Calculated properties

monoclinic Zn$_{2}$Cu$_{4}$La$_{3}$ [C2/m] by DFT-r2SCAN => La 5d contribution to N(E$_{F}$) in states per eV per La atom 1.12, La 4f contribution to N(E$_{F}$) in states per eV per La atom 0.13, Cu 3d contribution to N(E$_{F}$) in states per eV per Cu atom 0.068, Zn 3d contribution to N(E$_{F}$) in states per eV per Zn atom 0.008
orthorhombic PdBaSi$_{2}$ [Pmmn] by DFT-r2SCAN => Ba 5d contribution to N(E$_{F}$) in states per eV per Ba atom 0.38, Pd 4d contribution to N(E$_{F}$) in states per eV per Pd atom 0.18, Si 3p contribution to N(E$_{F}$) in states per eV per Si atom 0.32